Computed values

1. Sr3Pt3Ga8 (Immm): r²SCAN real part of the dielectric function at 633 nm -1.2, imaginary relative permittivity (2nk) at 633 nm 24
2. tetragonal Zn-Ga-Al compound ZnGaAl2 (P4/mmm, #123): r²SCAN B0 82 GPa
3. triclinic BaAg2VSeS3 (P1, #1): r²SCAN B0 37 GPa
4. Ca3MgAg2 (P4/mmm): LDA volume 25.1 A^3/atom
5. monoclinic C11H13BrO (P2_1, #4): r2SCAN+rVV10 ΔEf -0.12 eV per atom
6. P-3c1 Mg4Nb2O9(0001) on F-43m BeSe(110): r2SCAN+rVV10 with HSE06 band edges VBO (Mg4Nb2O9 − BeSe) -0.906 eV, CBO (Mg4Nb2O9 − BeSe) 1.00 eV
7. Ag2CuSiS4 (I-4): r²SCAN rigidity modulus 16.8 GPa, modulus of elasticity 46.9 GPa, lateral contraction ratio ν 0.39, density 4.49 g/cc, inverse volume compressibility 71.0 GPa, elastic anisotropy index Aᵁ 0.85
8. orthorhombic chromium rhodium tungsten oxide Cr2RhWO8 (Cmmm, #65): r2SCAN + SOC MCA constant 0.56 MJ/m³, magneto-crystalline anisotropy energy E_MCA 0.22 meV per magnetic atom